DFT results

1. AuCu3-type ScGa3: DFT (LDA) unit cell volume (Z = 1) 63.96 Å³
2. H2 I1 Rb1 Se1 [Pmma]: DFT-PBEsol unit cell volume (10 atoms) 315.0 Å³
3. tetragonal Heusler Rh2CoSb: DFT-r2SCAN unit cell volume 117.9 Å³, number of formula units Z 2
4. Gd16NbSi7O40 [P1]: DFT-r2SCAN unit cell volume (64 atoms) 839.0 Å³